TaW2Nb in C2/m by HSE06 -> unit cell volume 133.5 Å³, number of formula units Z 2
B1 strontium telluride by PBEsol -> conventional cell volume (8 atoms) 288.3 Å³
3R-copper aluminum oxide by PBEsol -> cell volume (hexagonal axes) 119.0 Å³, number of atoms in the cell 12
Tl₃UF₇ in No. 8 by r2SCAN+rVV10 -> unit cell volume (Z = 2) 424.8 Å³
TiPS in No. 71 by PBE -> unit cell volume 185.5 Å³, number of atoms in the cell 12
hcp manganese in No. 194 by r2SCAN -> unit cell volume 20.83 Å³, number of atoms in the cell 2, volume per atom 10.42 Å³
NaHgTe in C2/m by r2SCAN -> unit cell volume 403.1 Å³, number of atoms in the cell 12
BaPt₂Te₃ in No. 92 by PBE -> cell volume 806.8 Å³, number of formula units Z 4, volume per atom 33.62 Å³
VCrPt₆ in No. 123 by MACE-MPA-0 (machine-learned potential) -> unit-cell volume 120.9 Å³, number of formula units Z 1
CaIrPtSi₂ in No. 119 by LDA -> unit-cell volume (Z = 2) 162.3 Å³
Ge₄TeSe₃ in No. 156 by r2SCAN+D4 -> unit-cell volume 201.2 Å³, number of formula units Z 1, volume per atom 25.15 Å³
PtPdSi₂ in No. 123 by PET-OMat-S (machine-learned potential) -> unit-cell volume (4 atoms) 57.60 Å³
Ag₂GaBO₄ in No. 82 by r2SCAN -> conventional cell volume (Z = 2) 179.8 Å³
Th₂Sn in No. 140 by PBEsol -> conventional cell volume 359.6 Å³, number of formula units Z 4
Mo₂S₃Te in No. 8 by r2SCAN+D3(BJ) -> conventional cell volume (24 atoms) 477.2 Å³, volume per atom 19.88 Å³
Ca₂Cu₂AsSb in No. 187 by r2SCAN+rVV10 -> unit-cell volume 127.9 Å³, number of formula units Z 1, volume per atom 21.32 Å³
C11H9CuIN3O in P-1 by r2SCAN+rVV10 -> unit cell volume (Z = 2) 607.9 Å³
SnSi₅GeC₅ in No. 8 by PET-OMat-S (machine-learned potential) -> volume of the conventional unit cell 309.0 Å³, number of formula units Z 2, volume per atom 12.88 Å³
AlCl3 in C2/m by LDA -> cell volume V (16 atoms) 331.0 Å³
Hf₃TaB₈ in No. 191 by PBEsol -> volume of the conventional unit cell 114.4 Å³, number of formula units Z 1
Ba₂CuTeO₆ in No. 139 by r2SCAN+U -> cell volume V 272.4 Å³, number of atoms in the cell 20
YHf2N3 in P-3m1 by r2SCAN -> volume of the unit cell 74.54 Å³, number of atoms in the cell 6
WRu in Pmma by PBEsol -> unit cell volume 58.25 Å³, number of formula units Z 2
Ba₃Bi₂Si₃O₁₂ in No. 2 by HSEsol -> conventional cell volume (Z = 2) 640.0 Å³